Calculated properties

| Compound | Space group | Functional | Result | observed |
|---|---|---|---|---|
| CrPt8Zn2 | C2/m | r2SCAN | energy above hull 51 meV/atom; cohesive energy 5.05 eV/atom; states at Fermi level 0.79 per eV per atom; unenhanced Sommerfeld coefficient 20.6 mJ/(mol K²); density 17.75 g/cm³; formation energy with spin-orbit coupling -0.316 eV/atom | - |
| AlLa2Si | P2_1/m | r2SCAN | energy above hull 0.0 meV/atom; cohesive energy 4.69 eV/atom; states at Fermi level 0.41 per eV per atom; unenhanced Sommerfeld coefficient 3.92 mJ/(mol K²); density 4.96 g/cm³ | - |
| Cu2YbCa2O4Cl2 | I4/mmm | r2SCAN+U | energy above hull 86 meV/atom; states at Fermi level 0.53 per eV per atom; unenhanced Sommerfeld coefficient 13.8 mJ/(mol K²); density 5.39 g/cm³; formation energy with spin-orbit coupling -2.313 eV/atom | - |
| La3Co2Ga3 | C2/m | r2SCAN | energy above hull 60 meV/atom; cohesive energy 4.18 eV/atom; states at Fermi level 0.50 per eV per atom; unenhanced Sommerfeld coefficient 9.52 mJ/(mol K²); density 7.06 g/cm³ | - |
| Bi2Pd3 | Ibam | r2SCAN | energy above hull 17 meV/atom; cohesive energy 3.63 eV/atom; states at Fermi level 0.35 per eV per atom; unenhanced Sommerfeld coefficient 4.20 mJ/(mol K²); density 11.87 g/cm³; formation energy with spin-orbit coupling -0.206 eV/atom | - |
| ScMgIr2Ga2 | P-3m1 | r2SCAN | energy above hull 65 meV/atom; cohesive energy 4.96 eV/atom; states at Fermi level 0.22 per eV per atom; unenhanced Sommerfeld coefficient 3.18 mJ/(mol K²); density 10.41 g/cm³; formation energy with spin-orbit coupling -0.662 eV/atom | - |
| KEuSiS4 | P21/m | r2SCAN | energy above hull 11 meV/atom; cohesive energy 4.26 eV/atom; states at Fermi level 0.63 per eV per atom; unenhanced Sommerfeld coefficient 10.43 mJ/(mol K²); density 3.26 g/cm³ | KEuSiS4 (monoclinic): density 3.345 g/cm³ (170 K, calculated from X-ray cell, X-ray diffraction) |
| MoZr5 | C2/m | r2SCAN | energy above hull 59 meV/atom; cohesive energy 5.65 eV/atom; states at Fermi level 1.18 per eV per atom; unenhanced Sommerfeld coefficient 16.68 mJ/(mol K²); density 7.00 g/cm³ | - |
| ScTi5Zn6 | C2/m | r2SCAN | energy above hull 34 meV/atom; cohesive energy 3.28 eV/atom; states at Fermi level 0.32 per eV per atom; unenhanced Sommerfeld coefficient 9.1 mJ/(mol K²); density 5.89 g/cm³ | - |
| Cu4La3P4O2 | I4/mmm | r2SCAN | energy above hull 0.0 meV/atom; cohesive energy 5.15 eV/atom; states at Fermi level 0.27 per eV per atom; unenhanced Sommerfeld coefficient 8.3 mJ/(mol K²); density 6.25 g/cm³ | - |
| RhTl2S3 | P2_1/m | r2SCAN | energy above hull 61 meV/atom; cohesive energy 3.52 eV/atom; states at Fermi level 0.37 per eV per atom; unenhanced Sommerfeld coefficient 5.22 mJ/(mol K²); density 7.64 g/cm³; formation energy with spin-orbit coupling -0.406 eV/atom | - |
| PtNaF6 | R-3 | r2SCAN | energy above hull 0.0 meV/atom; cohesive energy 3.37 eV/atom; states at Fermi level 0.33 per eV per atom; unenhanced Sommerfeld coefficient 6.24 mJ/(mol K²); density 4.84 g/cm³; formation energy with spin-orbit coupling -1.912 eV/atom | - |
| Cr2EuF12 | P-1 | r2SCAN+U+rVV10 | energy above hull 45 meV/atom; states at Fermi level 0.44 per eV per atom; unenhanced Sommerfeld coefficient 15.5 mJ/(mol K²); density 4.51 g/cm³ | - |
| LaAuZn2Ga | Imm2 | r2SCAN | energy above hull 38 meV/atom; cohesive energy 3.20 eV/atom; states at Fermi level 0.55 per eV per atom; unenhanced Sommerfeld coefficient 6.50 mJ/(mol K²); density 8.86 g/cm³; formation energy with spin-orbit coupling -0.584 eV/atom | - |
| In4Ni3 | C2/m | r2SCAN | energy above hull 89 meV/atom; cohesive energy 3.50 eV/atom; states at Fermi level 0.48 per eV per atom; unenhanced Sommerfeld coefficient 7.98 mJ/(mol K²); density 8.43 g/cm³ | - |
| Ag2MgCa2 | P4/mbm | r2SCAN | energy above hull 20 meV/atom; cohesive energy 2.59 eV/atom; states at Fermi level 0.52 per eV per atom; unenhanced Sommerfeld coefficient 6.20 mJ/(mol K²); density 4.12 g/cm³ | - |
| SnSb2Te3 | P-3m1 | r2SCAN+rVV10 | energy above hull 23 meV/atom; cohesive energy 2.91 eV/atom; states at Fermi level 0.50 per eV per atom; unenhanced Sommerfeld coefficient 7.02 mJ/(mol K²); density 6.47 g/cm³; formation energy with spin-orbit coupling -0.140 eV/atom | - |
| Ir2Co3Fe2 | C2/m | r2SCAN | energy above hull 127 meV/atom; cohesive energy 5.40 eV/atom; states at Fermi level 0.80 per eV per atom; unenhanced Sommerfeld coefficient 13.16 mJ/(mol K²); density 12.95 g/cm³; formation energy with spin-orbit coupling -0.008 eV/atom | - |
| In4Sb3Se | I-42m | r2SCAN+rVV10 | energy above hull 103 meV/atom; cohesive energy 2.92 eV/atom; states at Fermi level 0.26 per eV per atom; unenhanced Sommerfeld coefficient 4.88 mJ/(mol K²); density 5.44 g/cm³; formation energy with spin-orbit coupling -0.212 eV/atom | - |
| Hf5S8 | C2/m | r2SCAN | energy above hull 29 meV/atom; cohesive energy 6.01 eV/atom; states at Fermi level 0.31 per eV per atom; unenhanced Sommerfeld coefficient 9.5 mJ/(mol K²); density 7.04 g/cm³; formation energy with spin-orbit coupling -1.744 eV/atom | - |
| BiPbAg2F8 | P-1 | r2SCAN | energy above hull 38 meV/atom; cohesive energy 3.50 eV/atom; states at Fermi level 0.58 per eV per atom; unenhanced Sommerfeld coefficient 16.3 mJ/(mol K²); density 7.05 g/cm³; formation energy with spin-orbit coupling -1.930 eV/atom | - |
| La2Ir4GaSb3 | P-4m2 | r2SCAN | energy above hull 21 meV/atom; cohesive energy 5.47 eV/atom; states at Fermi level 0.54 per eV per atom; unenhanced Sommerfeld coefficient 12.8 mJ/(mol K²); density 11.72 g/cm³; formation energy with spin-orbit coupling -0.766 eV/atom | - |
| WEuRa2O6 | Fm-3m | r2SCAN | energy above hull 0.0 meV/atom; cohesive energy 5.97 eV/atom; states at Fermi level 0.22 per eV per atom; unenhanced Sommerfeld coefficient 5.1 mJ/(mol K²); density 9.12 g/cm³; formation energy with spin-orbit coupling -2.958 eV/atom | - |
| Sr3PdSn3 | C2/m | r2SCAN | energy above hull 17 meV/atom; cohesive energy 3.54 eV/atom; states at Fermi level 0.35 per eV per atom; unenhanced Sommerfeld coefficient 5.74 mJ/(mol K²); density 5.63 g/cm³; formation energy with spin-orbit coupling -0.784 eV/atom | - |